First-principles data

Within r²SCAN+U, FePO4·H2O (C2/c) is found to have a C44 of 43.6 GPa, a C55 of 64.3 GPa, a C66 of 44.2 GPa, a C15 of -39.6 GPa, a C25 of -15.7 GPa and a C35 of -17.9 GPa. Within r²SCAN+rVV10, the (0 0 1) surface of strontium selenogallate (SrGa2Se4) (Cccm) (top layer a half-occupied layer of Sr, then Se) is found to have a surface energy per unit area of 0.57 J/m². Fe3Co4Ge (P4/mmm) (at 8 GPa) was studied in DFT (PBEsol), where its magnetic moment per atom equals 1.74 Bohr magnetons per atom. Within r2SCAN meta-GGA, Zr3Si2 (P4/mbm) is found to have a C11 of 287 GPa, a C12 of 60.5 GPa, a C13 of 88.5 GPa, a C33 of 199 GPa, a C44 of 109 GPa and a C66 of 87.7 GPa. Within r²SCAN+rVV10 with HSE06 band edges, V_{F} in SnNbF7 (P21/m) (2e site at (0.38, 0.25, 0.42), most favorable growth conditions for the defect) (remark: By its imaginary polar vibration the perfect crystal would distort at 0 K, and these numbers are for the undistorted form) is found to have an E_form (EF at midgap) of -0.46 eV. Within r²SCAN+rVV10, PbO (Cmce) is found to have a per-atom electron population of the occupied Pb(6s) states of 1.7, a lead 6s band centre (filled states only, valence band top at zero) of -6.02 eV, a per-atom electron population of the occupied Pb(6p) states of 1.2, a lead 6p band centre (filled states only, valence band top at zero) of -2.67 eV, a per-atom electron population of the occupied O(2p) states of 4.9 and an oxygen 2p band centre (filled states only, valence band top at zero) of -2.30 eV. In3Al on Al2O3 was studied in r2SCAN meta-GGA (remark: a learned potential made the glass), where its Φm of the separated electrode equals 4.045 eV and its ideal work of separation with unrelaxed surfaces equals 0.751 J/m². Within r2SCAN meta-GGA, As_{B}-V_{B} in cubic boron monoarsenide (F-43m) is found to have a pair binding energy (positive means attraction) for As_{B}^2+ + V_{B}^- ⇌ (As_{B}-V_{B})^+ of 1.49 eV, a pair binding energy (positive means attraction) for As_{B}^+ + V_{B}^- ⇌ (As_{B}-V_{B})^0 of 1.92 eV and a pair binding energy (positive means attraction) for As_{B}^+ + V_{B}^2- ⇌ (As_{B}-V_{B})^- of 2.25 eV.